Compound	Space group	Theory	Cell volume [Å³]	Number of formula units Z
HeY3Zr5C7	Pmmm	DFT-r2SCAN	229.6	1